| crystal | case | method | remark | formation energy with Fermi level in mid gap [eV] |
|---|---|---|---|---|
| K2NiF4-type Ca$_2$GeO$_4$ | substitutional Ni impurity at the Ge site (NiGe), optimal growth conditions for forming the defect | r²SCAN with HSE06 band edges | further charges may be stable | -0.46 |